r2SCAN+rVV10 run on Na2HgCl4 (Cmmm) finished: nearest-neighbour bond length d(Hg–Cl) = 2.67 Å, nearest-neighbour bond length d(Na–Cl) = 2.77 Å
DFT-r2SCAN run on Sr2Ni3RhGe4 (P-4m2) finished: number of electrons in occupied 3d states per Ni atom = 8.9, EF-referenced center of mass of the occupied Ni 3d partial DOS = -1.95 eV, number of electrons in occupied 4d states per Rh atom = 8.4, EF-referenced center of mass of the occupied Rh 4d partial DOS = -2.89 eV, number of electrons in occupied 4s states per Ge atom = 1.5, EF-referenced center of mass of the occupied Ge 4s partial DOS = -8.82 eV
r2SCAN+rVV10 run on Rb7O2Br3 (I4/mmm) finished: EFG Vzz (O) = 0.68 ×10²¹ V/m², EFG asymmetry (O) = 0.00, magnitude of e²qQ/h at the O site = 0.422 MHz, highest pure quadrupole resonance frequency of oxygen = 0.127 MHz
r2SCAN+U run on CuCo2(PO4)2 (P-1), calculated at 600 K finished: lattice heat conductivity = 4.5 W m⁻¹ K⁻¹, lattice contribution to thermal conductivity in the isotopically pure limit = 4.5 W m⁻¹ K⁻¹, lattice thermal conductivity of a polycrystal with 100 nm grains = 3.4 W m⁻¹ K⁻¹, thermal diffusivity α (lattice only) = 1.4 mm²/s, constant-volume heat capacity = 3.25 MJ/(m³ K), heat-capacity-weighted anharmonic linewidth-to-frequency ratio in percent = 3.5
r2SCAN+rVV10 run on 1L antimonene contacted by Cu(110) finished: unrelaxed interfacial cleavage energy = 1.206 J m⁻², interfacial separation d_int = 2.389 Å, contact work function = 4.489 eV, change in vacuum level upon adsorption of the 2D material = -0.382 eV
DFT-r2SCAN run on La3Mg4Pd4 (Immm) finished: volume per atom = 22.9 Å³ per atom
DFT-r2SCAN run on Li3Ca2TaSe6 (C2/m) finished: nearest-neighbour bond length d(Ta–Se) = 2.60 Å, nearest-neighbour bond length d(Li–Se) = 2.63 Å, nearest-neighbour bond length d(Ca–Se) = 2.89 Å
DFT-r2SCAN run on Nd2Hf2O5S2 (I4/mmm) (remark: 4f levels left out) finished: computed Eg^dir = 2.81 eV, computed band gap with SOC = 2.73 eV, computed minimum direct band gap with spin-orbit coupling = 2.73 eV
r2SCAN+SOC run on SrSc2S4 (Pnma) finished: Seebeck tensor component Saa at 900 K without doping = 458 μV/K, thermoelectric power of the undoped crystal parallel to the b axis at 900 K = -633 μV/K, undoped thermopower at 900 K with ∇T along c = -190 μV/K
DFT-r2SCAN run on niobium germanium carbide MAX phase finished: ρλ along the worst axis = 16.7 ×10⁻¹⁶ Ω m²
DFT-r2SCAN run on V3Au2 (I4/mmm), (103)-oriented surface, top layer a half layer of V, then V and Au finished: γ_surf = 1.77 J m⁻²
DFT-r2SCAN run on Na2Ca3US6 (C2/m) finished: computed bandgap = 0.90 eV
r2SCAN+U run on manganese(IV) selenite (P2_1/c) finished: hole effective mass at 5° from the normal to the bc plane = 2.1 m_e, hole eff. mass (b direction) = 4.7 m_e, hole mass 5° off the c-axis = 4.9 m_e
DFT-r2SCAN run on ScZrSi2 (Amm2) finished: number of electrons in occupied 3d states per Sc atom = 2.0, EF-referenced center of mass of the occupied Sc 3d partial DOS = -1.88 eV, number of electrons in occupied 4d states per Zr atom = 3.3, EF-referenced center of mass of the occupied Zr 4d partial DOS = -2.19 eV, number of electrons in occupied 3p states per Si atom = 3.0, EF-referenced center of mass of the occupied Si 3p partial DOS = -3.46 eV
DFT-r2SCAN run on La2NiRh3As4 (P-4m2) finished: interband contribution to ε2 at 3 eV = 10, interband contribution to ε2 at 5 eV = 9.3
r2SCAN+rVV10 run on AgBiBr4 (P2/m) finished: enthalpy of formation = -0.67 eV/atom